Crystal, Space group, Theory, Result, measured
Rb4InI5, I4, r2SCAN+rVV10 shifted to the HSE06 gap, zero-frequency electronic refractive index 1.85; electronic contribution to the dielectric constant 3.44; index of refraction at 589 nm 1.93; birefringence Δn at long wavelengths 0.026; double refraction for 589 nm light 0.053; Abbe no. 14, -
thallium strontium calcium bromide (Tl₂SrCaBr₆), "R3, rhombohedral", r2SCAN shifted to the HSE06 gap with spin–orbit coupling, zero-frequency electronic refractive index 1.89; electronic contribution to the dielectric constant 3.56; index of refraction at 589 nm 1.94; birefringence Δn at long wavelengths 0.040; double refraction for 589 nm light 0.046; Abbe no. 22, -
yttrium copper tin selenide (Y₃CuSnSe₇), "P6₃, hexagonal", r2SCAN shifted to the HSE06 gap, zero-frequency electronic refractive index 2.81; electronic contribution to the dielectric constant 7.90; index of refraction at 589 nm 3.19; birefringence Δn at long wavelengths 0.000; double refraction for 589 nm light 0.077; direct absorption onset at α = 1 μm⁻¹ 2.20 eV, -
Na-Ca-Bi compound NaCaBi, "P6̄2m, hexagonal", r2SCAN shifted to the HSE06 gap with spin–orbit coupling, zero-frequency electronic refractive index 3.41; electronic contribution to the dielectric constant 11.6; index of refraction at 589 nm 3.68; birefringence Δn at long wavelengths 0.049; double refraction for 589 nm light 0.429; direct absorption onset at α = 1 μm⁻¹ 0.60 eV, -
Li-Gd-Pd-Sn compound LiGdPdSn, "F4̄3m, cubic", r2SCAN shifted to the HSE06 gap, zero-frequency electronic refractive index 4.49; electronic contribution to the dielectric constant 20.2; index of refraction at 589 nm 3.97; direct absorption onset at α = 1 μm⁻¹ 1.07 eV; calculated optical absorption onset relative to Eg 0.62 eV; direct absorption onset at α = 10 μm⁻¹ 1.10 eV, -
Cs2TiOF4, Cmcm, r2SCAN shifted to the HSE06 gap, zero-frequency electronic refractive index 1.55; electronic contribution to the dielectric constant 2.41; index of refraction at 589 nm 1.57; birefringence Δn at long wavelengths 0.093; double refraction for 589 nm light 0.100; Abbe no. 60, -
C₁₆H₁₆FN₃O₄, "P1̄, triclinic", r2SCAN+rVV10 shifted to the HSE06 gap, zero-frequency electronic refractive index 1.81; electronic contribution to the dielectric constant 3.27; index of refraction at 589 nm 1.88; birefringence Δn at long wavelengths 0.397; double refraction for 589 nm light 0.481; Abbe no. 15, -
Zn₃(AsO₄)₂, "C2/c, monoclinic", r2SCAN shifted to the HSE06 gap, zero-frequency electronic refractive index 1.73; electronic contribution to the dielectric constant 2.99; index of refraction at 589 nm 1.75; birefringence Δn at long wavelengths 0.015; double refraction for 589 nm light 0.016; Abbe no. 43, -
Rb2CdH4, Pnma, r2SCAN shifted to the HSE06 gap, zero-frequency electronic refractive index 1.72; electronic contribution to the dielectric constant 2.96; index of refraction at 589 nm 1.77; birefringence Δn at long wavelengths 0.004; double refraction for 589 nm light 0.005; Abbe no. 22, -
X2-Sc₂SiO₅, -, r2SCAN shifted to the HSE06 gap, zero-frequency electronic refractive index 1.83; electronic contribution to the dielectric constant 3.35; index of refraction at 589 nm 1.86; birefringence Δn at long wavelengths 0.034; double refraction for 589 nm light 0.037; Abbe no. 48, "refractive index 1.84 (monoclinic C2/c, single crystal, middle principal value)"
sodium technetium chloride (NaTcCl₅), "C2/c, monoclinic", r2SCAN+rVV10 shifted to the HSE06 gap, zero-frequency electronic refractive index 2.09; electronic contribution to the dielectric constant 4.37; index of refraction at 589 nm 2.27; birefringence Δn at long wavelengths 0.024; double refraction for 589 nm light 0.074; direct absorption onset at α = 1 μm⁻¹ 2.48 eV, -
silver bismuth tungsten oxide (AgBiW₂O₈), "C2/m, monoclinic", r2SCAN shifted to the HSE06 gap, zero-frequency electronic refractive index 2.26; electronic contribution to the dielectric constant 5.11; index of refraction at 589 nm 2.34; birefringence Δn at long wavelengths 0.104; double refraction for 589 nm light 0.124; Abbe no. 22, -
Ga8As7P, F-43m, r2SCAN shifted to the HSE06 gap, zero-frequency electronic refractive index 3.22; electronic contribution to the dielectric constant 10.4; index of refraction at 589 nm 3.67; direct absorption onset at α = 1 μm⁻¹ 1.54 eV; calculated optical absorption onset relative to Eg 0.04 eV; direct absorption onset at α = 10 μm⁻¹ 2.73 eV, "GaAs0.875P0.125 (alloy): refractive index 3.22 (polycrystal, at 2070 nm, 87 K, Se- or Te-doped, n~1e18 cm-3); GaP0.125As0.875 (alloy, F-43m): electronic permittivity 10.46 (single crystal, 300 K, infrared optical measurement)"
K-Ag-Bi compound K₅AgBi₂, "R3̄m, rhombohedral", r2SCAN shifted to the HSE06 gap with spin–orbit coupling, zero-frequency electronic refractive index 2.85; electronic contribution to the dielectric constant 8.14; index of refraction at 589 nm 3.21; birefringence Δn at long wavelengths 0.640; double refraction for 589 nm light 0.491; direct absorption onset at α = 1 μm⁻¹ 0.90 eV, -
cesium strontium manganese sulfide (CsSrMnS₄), "P2₁/m, monoclinic", r2SCAN+rVV10 shifted to the HSE06 gap, zero-frequency electronic refractive index 2.60; electronic contribution to the dielectric constant 6.78; index of refraction at 589 nm 2.44; birefringence Δn at long wavelengths 0.317; double refraction for 589 nm light 0.284; direct absorption onset at α = 1 μm⁻¹ 1.23 eV, -
W₃Te₄Se₂, "P6̄m2, hexagonal", r2SCAN shifted to the HSE06 gap with spin–orbit coupling, zero-frequency electronic refractive index 3.68; electronic contribution to the dielectric constant 13.5; index of refraction at 589 nm 4.12; birefringence Δn at long wavelengths 0.838; double refraction for 589 nm light 0.900; direct absorption onset at α = 1 μm⁻¹ 1.22 eV, -